DFT results

L10 NiFe (110), t_film = 7.0 Å / r²SCAN+rVV10 / work function 4.7 eV
Y2Co2Ga (100) (Cmmm), t_film = 5.6 Å / DFT-r2SCAN (remark: doubtful) / work function 3.5 eV
WPt3 (114) (I4/mmm) / DFT-r2SCAN / work function 4.9 eV
TaIrSi (100) (Pnma), terminated by Ta over Ta / DFT-r2SCAN / work function 4.2 eV
CaZn3Ge2 (100) (C2/m), t_film = 14.4 Å / DFT (LDA) / work function 4.4 eV
Y2SiTe (10-14) (R-3m) / DFT-r2SCAN / work function 3.9 eV
perovskite-type TmRh3B (100), terminated by Rh2B over TmRh / DFT-r2SCAN / work function 5.3 eV
NaZr3N4 (0001) (R-3m) / DFT-r2SCAN / work function 2.3 eV
Na3Cd2In9 (100) (Immm) / r²SCAN+rVV10 / work function 3.9 eV
Magnéli phase V7O13 (110), terminated by O (out of VO3) over V2O2 (out of V3O4) and VO3 / DFT-r2SCAN / work function 5.5 eV
Ag2SbTe2Se (Cmc21), (110) surface, 12.4 Å film / DFT-HSE06 / work function 5.3 eV
Mg5Zn (001) (P4/mmm), terminated by Mg over Mg and Zn / DFT-r2SCAN / work function 3.6 eV